First-principles data

We ran r2SCAN on LaO<sub>6</sub>Ra<sub>2</sub>Ta in C2/m and found that its electric field gradient V<sub>zz</sub> at Ta is 0.61 ×10²¹ V/m², its electric field gradient asymmetry η at the tantalum nucleus is 0.81, its unsigned quadrupole coupling constant (QCC) of Ta is 47.1 MHz and its Ta NQR frequency ν<sub>NQR</sub> (highest line) is 9.37 MHz.
We ran DD-RSH-CAM on Al on Zn's site in MgZn2Se3 in Cc (site 4a at 0.0 0.42 0.0) and found that its donor level (+/0) above E<sub>v</sub> is 3.48 eV and its donor level (+/0) below E<sub>c</sub> is 0.03 eV.
We ran PBEsol on HgSb2SeSCl2 in Cm (remark: doubtful) and found that its lowest photon energy hν with α ≥ 10 μm⁻¹ is 1.470 eV.
When the (0001) surface of CuZr8N8S5 in P3m1 is calculated with r2SCAN, the surface energy σ is 0.78 J/m^2.
When Co<sub>2</sub>Fe<sub>3</sub>Ni<sub>3</sub> in Immm is calculated with r2SCAN, the R at λ = 450 nm is 58 %, the R at λ = 550 nm is 62 %, the R at λ = 633 nm is 63 % and the R at λ = 650 nm is 63 %.
When SrPdPt2Ga4 in R-3m is calculated with r2SCAN, the dip position in the reflection spectrum is 410 nm and the R at the reflectance dip is 31 %.
We ran r2SCAN with HSE06's shift on a-Al<sub>0.37</sub>In<sub>0.35</sub>Sn<sub>0.28</sub>O<sub>x</sub> (remark: a learned potential made the glass) and found that its real part of the refractive index at 633 nm is 1.954.
When the Cr<sub>2</sub>AlC(0001) [P6<sub>3</sub>/mmc]/CaMg<sub>2</sub>Sb<sub>2</sub>(0001) [P-3m1] interface is calculated with r2SCAN+rVV10 (remark: this method failed a lab check: work of separation), the W<sub>sep</sub> is 2.23 J/m^2.
When CsLaO<sub>8</sub>Se<sub>2</sub> in P-3m1 is calculated with HSE06, the theoretical minimum direct energy gap is 6.201 eV.
We ran r2SCAN+U+rVV10 on MnMoO4 in I-4 and found that its energy offset ΔE to the next same-spin valence band is 0.05 eV.
When BaRe<sub>2</sub>O<sub>8</sub>·H<sub>2</sub>O in P-1 is calculated with r2SCAN, the D<sub>calc</sub> is 5.18 g cm⁻³.
When (NH4)2Mg(SO4)2·6H2O in P21/c is calculated with r2SCAN+rVV10, the unsigned quadrupole coupling constant (QCC) of Mg is 3.47 MHz, the Mg NQR frequency ν<sub>NQR</sub> (highest line) is 0.984 MHz, the electric field gradient V<sub>zz</sub> at S is -0.65 ×10²¹ V/m², the electric field gradient asymmetry η at the sulfur nucleus is 0.58, the unsigned quadrupole coupling constant (QCC) of S is 1.09 MHz and the S NQR frequency ν<sub>NQR</sub> (highest line) is 0.576 MHz.
When AgAuMnO<sub>4</sub> in Imma is calculated with r2SCAN+U, the average volume per atom is 12.6 Å^3/atom.
When 1L GaS in contact with PtTe is calculated with r2SCAN+rVV10, the work of adhesion W<sub>adh</sub> for rigid separation is 0.259 J/m^2, the interlayer spacing at the contact is 3.505 angstrom, the work function Φ of the contact is 4.779 eV and the change in vacuum level upon adsorption of the 2D material is -0.072 eV.
We ran r2SCAN on the (10-11) surface of Ba2ZnTeO6 in R-3m (ending in half a plane of Te over ZnO2) and found that its change in distance of the outermost Te atoms from the slab midplane on relaxation is 0.46 angstrom.
When ordered Cs<sub>0.2</sub>K<sub>0.8</sub>F in C2/m is calculated with HSE06, the theoretical energy gap is 7.90 eV.
When La<sub>2</sub>ZnTiO<sub>6</sub> (lanthanum zinc titanate) in R-3 is calculated with HSE06, the ΔH<sub>f</sub> is -3.11 eV/atom.
When a vacancy on the sodium sublattice in NaZnPO<sub>4</sub> (sodium zinc orthophosphate) in P2<sub>1</sub>/c is calculated with r2SCAN with HSE06 band edges (remark: further charges may be stable), the emission FWHM at room temperature for electron capture in charge state 0 is 0.82 eV.
We ran r2SCAN on CaGeSr in Pnma (remark: without LO-TO splitting) and found that its top zone-centre optical mode is 203 cm⁻¹.
When Hg<sub>2</sub>MgTe<sub>6</sub>Zn<sub>3</sub> in C2 ((001) in-plane biaxial strain of +1.6%) is calculated with HSE06, the theoretical energy gap is 1.35 eV.
When BiMg<sub>2</sub>Pd<sub>4</sub>Sn in R-3m is calculated with r2SCAN (remark: metallic, and in good metals electrons carry most of the heat), the B/G is 3.71, the P-wave velocity V<sub>P</sub> is 3.95 km s⁻¹, the transverse sound velocity is 1.76 km s⁻¹, the average speed of sound is 1.99 km s⁻¹, the Debye temperature is 227 K and the κ<sub>min</sub> is 0.62 W/m-K.
We ran r2SCAN on MnPt<sub>10</sub> in C2/m and found that its theoretical energy gap is 0.00 eV.
We ran optB88-vdW+SOC on Ag<sub>3</sub>Co<sub>4</sub>Ti in I4/mmm and found that its magnetization M is 0.57 μ_B/atom.
We ran r2SCAN on Ba3LaPt2O9 in C2/c and found that its saturation magnetisation μ_0M_s is 0.049 T and its DOS spin polarization at E<sub>F</sub> is -83 %.